{"formula": "VRuGa intermetallic", "sg": "P6_3/mmc, No. 194", "xc": "LDA", "unit cell volume [Å³]": 78.65, "number of formula units Z": 2}
{"formula": "CaTiO3", "sg": "R3c", "xc": "optB88-vdW", "unit cell volume (hexagonal axes) [Å³]": 344.6, "number of formula units Z": 6}
{"formula": "Mn2Pd8Zn intermetallic", "sg": "C2/m, No. 12", "xc": "r²SCAN", "unit cell volume [Å³]": 324.5, "number of formula units Z": 2}
{"formula": "LaCuGa2 intermetallic", "sg": "R-3m, No. 166", "xc": "PET-OMAD-S (machine-learned potential)", "unit cell volume (hexagonal axes) [Å³]": 239.9, "number of atoms in the cell": 12}